DFT results

According to r²SCAN, La6Ru2Ag in C2/m has a formation energy from the elements of -0.28 eV atom⁻¹. According to LDA, CsNa2CdF5 in #71 has a formation energy from the elements of -2.65 eV atom⁻¹. At the rev-vdW-DF2 level, Ca2AgAuCu2Si4 in #21 shows a formation energy from the elements of -0.38 eV atom⁻¹. At the r²SCAN level, BiSc2TeO8 in #65 shows a formation energy from the elements of -2.23 eV atom⁻¹.